Calculated properties

| compound | symmetry | system | theory | remark | result |
|---|---|---|---|---|---|
| Ti2CrSi2 | P4/mbm | - | r2SCAN | - | L* (CIELAB colour) 79; CIELAB a* -1; CIELAB b* 2; chroma C* 2 |
| CuAu-ordered GaAs₀.₅P₀.₅ | - | inner-shell 3d electrons of As atoms, reference: arsenic, in space group 166 | r2SCAN | - | VBM-referenced binding energy (BE) 40.36 eV; core-level binding energy shift -1.34 eV; core-level shift in the initial-state approximation -1.69 eV; final-state relaxation component of ΔBE 0.34 eV |
| InAg₂MgBa | I4̄m2, tetragonal | - | r2SCAN | - | V_zz at the Ba nucleus 1.85 ×10²¹ V/m²; Ba-site field-gradient asymmetry parameter 0.00; size of the Ba NMR quadrupolar coupling C_Q 10.5 MHz; frequency of the uppermost Ba NQR line 5.27 MHz; V_zz at the Mg nucleus 0.35 ×10²¹ V/m²; Mg-site field-gradient asymmetry parameter 0.00 |
| AgRuCl6 | R-3 | - | r2SCAN | - | E(VB) − E(VB−1) in the spin channel of the valence-band maximum 0.00 eV |
| HfAu4Ga | Cmmm | - | SevenNet-l3i5 (machine-learned potential) | - | ΔH_f -0.35 eV/atom |
| Pd₅InAs | P4/mmm, tetragonal | - | r2SCAN | - | frequency of the lowest Γ-point optical mode (negative values denote imaginary frequencies) 85.34 1/cm |
| Co₇Hf₂ | Fmmm, orthorhombic | (110) facet | r2SCAN | - | work function Φ 4.35 eV |
| Co₃Sr₃N₅ | P1̄, triclinic | - | r2SCAN | - | single-crystal elastic constant C44 57.5 GPa; single-crystal elastic constant C55 47.0 GPa; single-crystal elastic constant C66 50.3 GPa; single-crystal elastic constant C14 -9.1 GPa; single-crystal elastic constant C15 6.8 GPa; single-crystal elastic constant C16 1.0 GPa |
| Si(111)/Pt₂Si interface, with Cl segregated at the interface | - | - | r2SCAN with HSE06 band edges | this method failed its lab check | E_c − E_F at the interface 0.56 eV; E_F − E_v at the interface 0.56 eV |
| Y4SnBi2 | I-42d | - | r2SCAN+rVV10 | - | magnetic moment per atom 0.29 Bohr magnetons per atom |
| Sn₂CoSc₂ | I4₁/amd, tetragonal | - | r2SCAN | - | bare intraband plasma frequency ħω_p 1.65 eV; lowest principal unscreened plasma frequency 1.56 eV; ħω of the lowest plasmon 14.59 eV; percentage of solar radiation absorbed by an opaque slab 48 %; T_vis of a 10 nm film 23 %; hyperbolic window width 0.00 eV |
| Nb6RhAu | Pm-3 | (221) surface | PBEsol | - | work function Φ 3.99 eV |